Computed values

Formula, Space group, Method, Result
BiI3, P-31m, r²SCAN+rVV10, layer ionisation energy 6.74 eV; layer electron affinity 3.83 eV; layer thickness between outermost nuclei 3.62 Å; layer strain when freed 0.5 %; layer spacing in the crystal 7.00 Å; shortest contact between layers 4.22 Å
FeCoPt intermetallic, "I4mm, tetragonal", DFT (r2SCAN), nearest neighbours (Fe–Co) 2.41 Å; nearest neighbours (Fe–Pt) 2.63 Å